{"compound": "TlF₃", "space_group": "R-3c", "method": "PBE", "unit cell volume (hexagonal axes, 24 atoms) [Å³]": 418.6}
{"compound": "TiVMoRuN₂", "space_group": "C2", "method": "HSE06", "cell volume V (Z = 2) [Å³]": 133.1}
{"compound": "BiTa₇O₁₉", "space_group": "P-6c2", "method": "r2SCANh", "unit cell volume [Å³]": 668.5, "number of atoms in the cell": 54}
{"compound": "tusionite (MnSn(BO₃)₂)", "method": "r2SCAN+U", "cell volume V (hexagonal axes, Z = 3) [Å³]": 303.9}
{"compound": "Ca₄GeSeS₄", "space_group": "I4", "method": "HSE06", "cell volume V [Å³]": 466.6, "number of formula units Z": 2}
{"compound": "LiBa4Bi3O12", "space_group": "Im-3m", "method": "MACE-MPA-0 (machine-learned potential)", "cell volume [Å³]": 641.9, "number of atoms in the cell": 40}
{"compound": "SnSSe", "space_group": "P2/m", "method": "HSE06+D3", "unit cell volume [Å³]": 302.9, "number of formula units Z": 4}
{"compound": "stannite Cu₂ZnSnSe₄", "method": "PBE0", "unit cell volume [Å³]": 374.1, "number of formula units Z": 2}
{"compound": "hexagonal-diamond Ge", "space_group": "P6₃/mmc", "method": "GFN1-xTB (tight binding)", "unit-cell volume [Å³]": 97.37, "number of atoms in the cell": 4, "volume per atom [Å³]": 24.34}
{"compound": "Mn₂Rh₂S₅", "space_group": "Pbcn", "method": "r2SCAN+rVV10", "unit-cell volume (Z = 4) [Å³]": 631.8}
{"compound": "Co₃Ni₃Sn₄S₄", "space_group": "Cm", "method": "PBEsol", "unit cell volume [Å³]": 428.7, "number of formula units Z": 2}
{"compound": "Mg₆SnSiNF", "space_group": "F-43m", "method": "revTPSS", "unit cell volume (40 atoms) [Å³]": 660.7}